Simulation summary

We ran r2SCAN+rVV10 on Sn2OS3 (space group P-3m1, trigonal) and found that its net magnetisation is 0.00 μB per formula unit.